{"formula": "MgV3O8", "sg": "C2/c", "xc": "r2SCAN+U", "remark": "without LO-TO splitting", "highest zone-center phonon [cm-1]": 1053}
{"formula": "Ga4 La1 Pt3", "sg": "P4/mmm", "xc": "DFT-r2SCAN", "states at Fermi level with spin-orbit coupling [per eV per atom]": 0.49}
{"formula": "Cd4 Cl12 Cs1 Rb3 (101)", "sg": "Pm", "xc": "r2SCAN+rVV10", "surface energy [J/m2]": 0.3}
{"formula": "La2 Mg1 Te5 Zn1", "sg": "Cmc2_1", "case": "Zr_La center, Wyck. 4a, frac. coords. 0 0.13 0.38", "xc": "DFT-HSE06", "transition level above valence band (+1/0) [eV]": 0.94, "transition level below conduction band (+1/0) [eV]": 0.43}
{"formula": "Fe1 La3 Sb1", "sg": "P4mm", "xc": "optB88-vdW", "formation energy [eV/atom]": -0.5}
{"formula": "K2GeF6", "sg": "P-3m1", "case": "F vacancy", "xc": "r2SCAN with HSE06 band edges", "unpaired electrons (charge +1)": 0.00, "unpaired electrons (charge 0)": 1, "unpaired electrons (charge -1)": 0.00}
{"formula": "Sr2Ca2SiGe", "sg": "Imma", "case": "-3% biaxial strain in the (001) plane", "xc": "DFT-PBEsol", "volume [Å³/atom]": 29}
{"formula": "Ir1 O6 Sr2 Ta1", "sg": "C2/m", "xc": "r2SCAN + spin-orbit coupling", "undoped conductivity over relaxation time (900 K) [×10¹⁸ per Ω m s]": 0.00053}
{"formula": "N5 Sc4 Zr1", "sg": "Immm", "xc": "DFT-r2SCAN", "states at the Fermi level [per eV per atom]": 0.14}
{"formula": "MnOF", "sg": "Imma", "xc": "r2SCAN+U", "nearest neighbours (Mn–O) [Å]": 1.87, "nearest neighbours (Mn–F) [Å]": 1.94}
{"formula": "Ba5Pd2Sb", "sg": "I4/mcm", "xc": "DFT-r2SCAN", "field gradient Vzz (Pd) [×10²¹ V/m²]": -6.29, "field gradient's asymmetry (Pd)": 0.17, "quadrupole coupling size (Pd) [MHz]": 100, "highest NQR line (Pd) [MHz]": 30.0, "field gradient Vzz (Sb) [×10²¹ V/m²]": 1.35, "field gradient's asymmetry (Sb)": 0.00}
{"formula": "Ti4Co7Sn6", "sg": "R-3m", "xc": "DFT-r2SCAN", "shear modulus [GPa]": 60.1, "Young's modulus [GPa]": 155, "Poisson ratio": 0.29, "density [g/cm³]": 8.04, "hydrostatic bulk modulus [GPa]": 120, "universal anisotropy index": 0.15}
{"formula": "Ga2 Ta3 (100)", "sg": "P4/mbm", "case": "top layer Ta, then Ga and, on the other side, top layer Ga, then Ta", "xc": "DFT-r2SCAN", "mean surface energy [J/m²]": 2.70, "mean tensile surface stress averaged over directions [N/m]": 2.1}
{"formula": "F1 I1 O2", "sg": "Cc", "case": "+3% (010) biaxial strain, out-of-plane dimension fixed", "xc": "HSE06+D3(BJ)", "remark": "doubtful: it relaxed to a cell whose proportions differ from the given one's by over 8%", "calculated band gap [eV]": 4.4}
{"formula": "Ag1 K1 P1 Rb1", "sg": "P2_1/m", "xc": "r2SCAN+rVV10 shifted to the HSE06 gap", "calculated onset above band gap [eV]": 0.31, "onset of direct absorption at 10 per μm [eV]": 2.38, "direct absorption at 589 nm [per μm]": 0.48, "efficiency of an ideal solar cell 0.5 μm thick by direct absorption [%]": 18.8}
{"formula": "ordered Ba1.5Ca0.5Au", "sg": "C2/m", "xc": "DFT-r2SCAN", "energy above hull [meV/atom]": 23, "cohesive energy [eV/atom]": 3.07, "density [g/cm³]": 5.46, "formation energy with spin-orbit coupling [eV/atom]": -0.571}